Calculated properties

Ga$_{4}$PdCo$_{2}$Ir in R$\bar{3}$m by HSE06 (remark: another spin order may be lower) → total spin moment 2.91 μB/formula unit
HfNiF$_{6}$ in R$\bar{3}$ by r2SCAN+U → net moment 0.00 μB/formula unit
Li5YS4 in Immm by r2SCAN+rVV10 → net magnetic moment 0.00 μB/formula unit
CoNaCs$_{2}$F$_{6}$ in R$\bar{3}$m by PBE+U (remark: other calculations of this phase find no net moment) → magnetic moment 4.0 μB/formula unit
InPt$_{2}$Sb in P$\bar{6}$m2 by r2SCAN+rVV10 → net magnetic moment per formula unit 0.00 μB
YScZrO5 in P4mm by r2SCAN → total magnetic moment 0.00 μB per formula unit
TaRuO$_{4}$ in Cmmm by r2SCAN → magnetic moment 1.08 μB/formula unit
Sn$_{5}$Ti$_{5}$O$_{14}$ in P1 by PBEsol → net moment 0.00 μB per formula unit
MgScAlSe4 in Pnma by r2SCAN → net magnetic moment 0.00 μB/formula unit
Nb$_{3}$MnSi$_{2}$Sn$_{2}$ in P$\bar{6}$m2 by HSE06 (remark: another spin order may be lower) → net magnetic moment per formula unit 2.66 μB
Y4Sb3Se in Cmmm by r2SCAN → total magnetic moment 0.00 μB per formula unit
Y3IrO in Cmcm by r2SCAN → magnetic moment per formula unit 0.00 μB
Ti$_{9}$Zn$_{8}$Mg$_{6}$O$_{32}$ in R$\bar{3}$m by r2SCANh → net magnetic moment 0.00 μB/formula unit
CuPdHf$_{4}$ in Cmmm by PBEsol → net moment 0.00 μB per formula unit
SrLi$_{2}$Cl$_{4}$ in I$\bar{4}$2m by r2SCAN+rVV10 → net moment per formula unit 0.00 μB
Hf2CrSi2 in C2/m by PBEsol (remark: other calculations of this phase find no net moment) → total magnetic moment 0.74 μB per formula unit